{"formula": "AgNiS2O8", "sg": "C2/m, #12", "xc": "HSE06", "ε_∞": 3.87, "optical refractive index": 1.97, "birefringence magnitude": 0.351, "sub-bandgap reflectance": 0.106, "electronic dipole polarizability [Å³ per formula unit]": 16.9}
{"formula": "antiperovskite InTi3N", "xc": "r²SCAN", "relative volume increase due to zero-point motion [% of volume]": 0.49, "equilibrium volume at 300 K [Å³ per atom]": 14.87, "density ρ at T = 300 K [g/cm3]": 6.09, "bulk modulus K_0 in the static approximation [GPa]": 150, "incompressibility at 0 K [GPa]": 148, "incompressibility at 300 K [GPa]": 146, "measured": "density = 6.15 g/cm³ (cubic, X-ray density)"}